Simulation summary

crystal & symmetry & experiment & functional & vibrational entropy S_vib at T = 50 K [J/(mol K)] & vibrational entropy S_vib at T = 100 K [J/(mol K)] & vibrational entropy S_vib at T = 200 K [J/(mol K)] & vibrational entropy S_vib at T = 298 K [J/(mol K)] & vibrational entropy S_vib at T = 600 K [J/(mol K)] & vibrational entropy S_vib at T = 1000 K [J/(mol K)] \\
\hline
K2MoO9P2 & C2/c & - & r2SCAN & 29 & 90 & 199 & 287 & 479 & 643 \\
hcp Sc & P63/mmc & standard entropy = 34.64 J/(mol K) (hexagonal, 298.15 K) & r2SCAN & 2.0 & 9.4 & 22.8 & 32.0 & 48.9 & 61.5 \\
BaAl2Te2Se2 & Cccm & - & r2SCAN+rVV10 & 48.3 & 114.1 & 207.2 & 270.2 & 387.1 & 475.3 \\
CdMgPb2Rb4 & C2/m & - & r2SCAN & 128.0 & 241.6 & 371.2 & 449.6 & 588.0 & 689.6 \\
Mg3MnN4 & Pmn21 & - & r2SCAN & 4.0 & 21.6 & 72.8 & 122.4 & 236.8 & 332.8 \\
BK3P2 & C2/c & - & r2SCAN+rVV10 & 30.6 & 84.6 & 160.8 & 211.8 & 308.4 & 382.8 \\
ZnGa2Se2S2 & C2 & - & r2SCAN & 25.2 & 74.9 & 161.0 & 221.9 & 338.8 & 427.0 \\
FInO3Se & P-1 & - & r2SCAN & 13.8 & 43.8 & 99.0 & 141.6 & 232.2 & 305.4 \\